compound & space group & functional & result \\
\hline
LiMgVF7 & C2 & r2SCAN+U & density ρ 2.94 g/cm^3; energy relative to competing phases 39 meV per atom \\
BaAl3 & I-4m2 & r2SCAN meta-GGA & density ρ 3.47 g/cm^3; energy relative to competing phases 37 meV per atom; cohesive energy 3.46 eV per atom; density of states at the Fermi level 0.41 per eV per atom \\
Ga$_4$MnW & P6$_4$22, no. 181 & r2SCAN meta-GGA & density ρ 9.48 g/cm^3; energy relative to competing phases 151 meV per atom; cohesive energy 3.74 eV per atom; density of states at the Fermi level 0.38 per eV per atom \\
GaIrCoFe & F$\bar{4}$3m, no. 216 & r2SCAN meta-GGA & density ρ 12.22 g/cm^3; energy relative to competing phases -26 meV per atom; cohesive energy 5.20 eV per atom; density of states at the Fermi level 0.17 per eV per atom \\